Calculated properties

La2SbI2 (space group P-3m1, #164) / r2SCAN+rVV10, harmonic / maximum phonon frequency (r2SCAN): 166 cm⁻¹ / r²SCAN-calculated S_vib at 298 K: 238.0 J/(mol K) / wavenumber of the largest-magnitude imaginary phonon at the r2SCAN level including dispersion interactions (negative by convention, 0 if none): 0 cm⁻¹
1T'-MoTe2 / r2SCAN+rVV10, harmonic / maximum phonon frequency (r2SCAN): 281 cm⁻¹ / r²SCAN-calculated S_vib at 298 K: 110.1 J/(mol K) / wavenumber of the largest-magnitude imaginary phonon at the r2SCAN level including dispersion interactions (negative by convention, 0 if none): 0 cm⁻¹ [expt.: MoTe2 (P63/mmc): standard entropy 115.27 J/(mol K)]